| formula | symmetry | system | theory | result |
|---|---|---|---|---|
| CoMnAs | F-43m | - | r²SCAN | largest local moment 3.46 Bohr magnetons; μ_0M_s 0.82 T; Fermi-level spin polarization magnitude 98 %; FM stabilisation energy against the most favourable competing order 106 meV per magnetic atom |
| P2S3 (diphosphorus trisulfide) | P21/c | (010) slab | r2SCAN+rVV10 | surface IP 6.18 eV |
| C40 niobium disilicide | - | (11-21) slab | BEEF-vdW, on RPBE's structures | adsorption energy ΔE_ads of CO calculated with the BEEF-vdW functional -1.49 eV |
| NpCrAgO6 | P-31c | - | r2SCAN+U | μ_0M_s 0.21 T; electron spin polarisation at εF 100 % |